The 193Ir Mössbauer spectrum of Sr2Ir4SnSb3 (space group P-4m2) was studied in DFT (r2SCAN), where its site-averaged isomer shift δIS (rel. to Ir metal) equals -0.59 mm/s.
The Mössbauer signal from 193Ir nuclei in Ir3Tb2Ge5 (space group Ibam, orthorhombic) was studied in DFT (r2SCAN), where its site-averaged isomer shift δIS (rel. to Ir metal) equals -0.02 mm/s.
The Mössbauer signal from 193Ir nuclei in Ir6MnCr5 (space group Immm, orthorhombic) was studied in DFT (r2SCAN), where its site-averaged isomer shift δIS (rel. to Ir metal) equals 1.10 mm/s.